When the Cr(Si) defect in α-Si₃N₄ [P31c] (site 6c at 0.08 0.51 0) is calculated with r²SCAN with HSE06 band edges, the unpaired electrons (charge +2) is 0.00, the unpaired electrons (charge +1) is 1, the unpaired electrons (charge 0) is 2, the unpaired electrons (charge -1) is 3 and the unpaired electrons (charge -2) is 4.
We ran r²SCAN+rVV10 with HSE06 band edges on the Si(Zn) defect in stannite Cu₂ZnSiTe₄ and found that its unpaired electrons (charge +2) is 0.00, its unpaired electrons (charge +1) is 1 and its unpaired electrons (charge 0) is 0.00.